DFT results

orthorhombic Ga3Nb2Zn3 in Pmmm, orthorhombic | r2SCAN | average Bader volume of Nb 15.5 Å³ | average Bader volume of Zn 14.1 Å³ | average Bader volume of Ga 15.8 Å³
rhombohedral CaCs4F12Ni3 in R-3m, rhombohedral | r²SCAN+U | ω_max 480 cm-1 | average phonon frequency ⟨ω⟩ 215 cm-1 | Debye characteristic temperature from the first moment of the phonon spectrum 412 K | width of the widest forbidden frequency range between phonon bands 28 cm-1 | zero-point energy 39.9 meV atom⁻¹ | cV(298 K) 0.458 kJ/(kg K)
tetragonal MgN2Zr in I41/amd, tetragonal, Ni substituting for Zr | HSE06 (remark: further charges may be stable) | (0/−) level relative to the valence band maximum 0.21 eV | (0/−) level's depth below the conduction band minimum 1.38 eV | (−/2−) level relative to the valence band maximum 0.51 eV | (−/2−) level's depth below the conduction band minimum 1.09 eV
orthorhombic Al2GeN4Zn in Pmn21, orthorhombic | r2SCAN | E_f -0.99 eV/atom
orthorhombic RuAs2(010) grown on rhombohedral CsGeI3(11-20) | r²SCAN+rVV10 with HSE06 band edges | ΔEv (RuAs2 relative to CsGeI3) -1.11 eV | ΔEc (RuAs2 relative to CsGeI3) -1.18 eV
trigonal PtSe2(0001)/cubic BaO(100) | r²SCAN+rVV10 | shortest nearest-neighbor distance across the interface 3.42 Å | interface dipole (ID) 1.70 eV
rhombohedral I8LiMn3 in R-3m, rhombohedral, temperature: 300, mass of: Li, mass: 108.0 | Boltzmann equation in r²SCAN+rVV10, with Li's mass set to 108 | mean relative phonon linewidth at 300 K (BTE, r2SCAN, one element's mass changed) 4.64 % | relative coherence contribution to the lattice thermal conductivity at 300 K (BTE, r2SCAN, one element's mass changed) 16.20 % | 4-phonon to total scattering rate ratio τ_4ph⁻¹/τ_tot⁻¹ for heat-carrying modes with one element's mass rescaled (phonon BTE, r2SCAN, 300 K) 13.0 % | Λ50 at 300 K (phonon BTE, r2SCAN, mass of one element changed) 9.6 nm
monoclinic Sc6Se5 in C2/m, monoclinic | r2SCAN | bulk modulus 78 GPa
amorphous In0.7Ti0.3O1.2N0.3 on 4H-SiC | r2SCAN (remark: a learned potential made the glass) | gate insulator density ρ_ins 5.625 g/cm³ | high-frequency dielectric constant of the insulator 5.136
2H-Se2W in P63/mmc, hexagonal, In substituting for W | DD-RSH-CAM (remark: further charges may be stable) | (0/−) level relative to the valence band maximum 0.67 eV | (0/−) level's depth below the conduction band minimum 0.85 eV
hexagonal CNb(10-11) surface in P63/mmc, hexagonal | r2SCAN | surface energy σ 2.39 J/m2; vs expt.: CNb (Fm-3m): mean surface energy 2.35 J/m²
triclinic C4H14Br4N2Pb(-111) surface in P-1, triclinic, top layer Br, then HBr, 4 H, H2Br, H, C, HBr, N and C2NH3, from the bulk band edges | HSE06 | surface ionisation energy 6.32 eV